| Formula | Space group | observed | Method | Remark | Result |
|---|---|---|---|---|---|
| PmAsO4 | I4_1/amd | - | r²SCAN | 4f levels left out | convex hull distance ΔE_hull 0.0 meV/atom; mass density 5.59 g/cm3 |
| Li3Ce3HfSe8 | R-3m | - | r2SCAN+rVV10 | - | convex hull distance ΔE_hull 36 meV/atom; cohesive energy (E_coh) 4.91 eV atom⁻¹; mass density 5.42 g/cm3; formation energy per atom including spin-orbit coupling -1.824 eV atom⁻¹ |
| SrCaAg2P2 | P-3m1 | - | r²SCAN | - | convex hull distance ΔE_hull 11 meV/atom; cohesive energy (E_coh) 3.60 eV atom⁻¹; mass density 5.09 g/cm3 |
| AuPa(PO4)2 | C2/m | - | r²SCAN | - | convex hull distance ΔE_hull 17 meV/atom; cohesive energy (E_coh) 5.76 eV atom⁻¹; mass density 4.74 g/cm3; formation energy per atom including spin-orbit coupling -2.489 eV atom⁻¹ |
| PdTeO3 | C2/m | - | r2SCAN+rVV10 | - | convex hull distance ΔE_hull 98 meV/atom; cohesive energy (E_coh) 3.92 eV atom⁻¹; mass density 6.17 g/cm3; formation energy per atom including spin-orbit coupling -0.810 eV atom⁻¹ |
| Tl2Cd3Cl8 | C2/m | - | r2SCAN+rVV10 | - | convex hull distance ΔE_hull 42 meV/atom; cohesive energy (E_coh) 2.83 eV atom⁻¹; mass density 4.51 g/cm3; formation energy per atom including spin-orbit coupling -1.320 eV atom⁻¹ |
| KNa2PuBr6 | R3 | - | r2SCAN+U | - | convex hull distance ΔE_hull 22 meV/atom; mass density 3.94 g/cm3 |
| Pb2MnAlS5 | Cmc2_1 | - | r²SCAN | - | convex hull distance ΔE_hull 35 meV/atom; cohesive energy (E_coh) 3.91 eV atom⁻¹; mass density 5.36 g/cm3; formation energy per atom including spin-orbit coupling -0.829 eV atom⁻¹ |
| Fr2NaYbF6 | Fm-3m | - | r²SCAN | - | convex hull distance ΔE_hull 0.0 meV/atom; mass density 6.67 g/cm3; formation energy per atom including spin-orbit coupling -3.449 eV atom⁻¹ |
| KCoUSe3 | Cmcm | - | r2SCAN+rVV10 | - | convex hull distance ΔE_hull 0.0 meV/atom; cohesive energy (E_coh) 4.58 eV atom⁻¹; mass density 6.10 g/cm3; formation energy per atom including spin-orbit coupling -1.243 eV atom⁻¹ |
| tantalum pentoxide | C2/m | Ta2O5 (phase not stated): formation enthalpy = -3.1 eV/atom (298 K); Ta2O5 (rhombic): cohesive energy = 7.1745 eV per atom (0 K); Ta2O5 (α (tetragonal)): density = 8.37 g/cm³ (296 K) | r²SCAN | - | convex hull distance ΔE_hull 14 meV/atom; cohesive energy (E_coh) 7.38 eV atom⁻¹; mass density 7.59 g/cm3; formation energy per atom including spin-orbit coupling -3.072 eV atom⁻¹ |
| K7US6 | R3 | - | r2SCAN+rVV10 | - | convex hull distance ΔE_hull 53 meV/atom; cohesive energy (E_coh) 3.64 eV atom⁻¹; mass density 2.75 g/cm3; formation energy per atom including spin-orbit coupling -1.433 eV atom⁻¹ |
| UTiCl6 | C2/m | - | r2SCAN+U+rVV10 | - | convex hull distance ΔE_hull 77 meV/atom; mass density 3.90 g/cm3; formation energy per atom including spin-orbit coupling -2.004 eV atom⁻¹ |
| C5H5N6NaO | P2_1/c | - | r2SCAN+rVV10 | - | convex hull distance ΔE_hull 229 meV/atom; cohesive energy (E_coh) 4.80 eV atom⁻¹; mass density 1.74 g/cm3 |
| Li4RhSbO6 | C2 | - | r²SCAN | - | convex hull distance ΔE_hull 0.0 meV/atom; cohesive energy (E_coh) 4.46 eV atom⁻¹; mass density 5.16 g/cm3; formation energy per atom including spin-orbit coupling -1.848 eV atom⁻¹ |
| GaNb(PO4)2(SO4) | Cc | - | r²SCAN | - | convex hull distance ΔE_hull 23 meV/atom; cohesive energy (E_coh) 5.35 eV atom⁻¹; mass density 3.23 g/cm3 |
| Nd3Tb(PO4)4 | Cm | - | r²SCAN | - | convex hull distance ΔE_hull 19 meV/atom; mass density 5.23 g/cm3 |
| Zn2VO4 | P4_122 | Zn2VO4 (Fd-3m): density = 5200 kg/m³ | r2SCAN+U | - | convex hull distance ΔE_hull 19 meV/atom; mass density 5.52 g/cm3 |
| KNaF2 | R-3m | - | r²SCAN | - | convex hull distance ΔE_hull 38 meV/atom; cohesive energy (E_coh) 3.82 eV atom⁻¹; mass density 2.73 g/cm3 |
| CaCrO4·H2O | Pbca | density = 2.793 g/cm³ (single crystal) | r²SCAN | - | convex hull distance ΔE_hull 8 meV/atom; cohesive energy (E_coh) 4.74 eV atom⁻¹; mass density 2.84 g/cm3 |
| LiBiCoF6 | P-31c | - | r2SCAN+U | - | convex hull distance ΔE_hull 28 meV/atom; mass density 5.54 g/cm3; formation energy per atom including spin-orbit coupling -2.569 eV atom⁻¹ |
| Li2AgThCl8 | P-1 | - | r2SCAN+rVV10 | - | convex hull distance ΔE_hull 77 meV/atom; cohesive energy (E_coh) 3.79 eV atom⁻¹; mass density 3.63 g/cm3; formation energy per atom including spin-orbit coupling -1.854 eV atom⁻¹ |
| lead titanate | R-3c | PbTiO3 (P4mm): density = 7.9 g/cm³ (single crystal); PbTiO3 (macedonite, P4mm): formation enthalpy = -1198.7 kJ/mol, or -2.4847 eV/atom (298.15 K) | r²SCAN | - | convex hull distance ΔE_hull 29 meV/atom; cohesive energy (E_coh) 5.72 eV atom⁻¹; mass density 8.26 g/cm3; formation energy per atom including spin-orbit coupling -2.445 eV atom⁻¹ |
| BaGeP2 | I-42d | - | r2SCAN+rVV10 | - | convex hull distance ΔE_hull 59 meV/atom; cohesive energy (E_coh) 4.07 eV atom⁻¹; mass density 4.42 g/cm3 |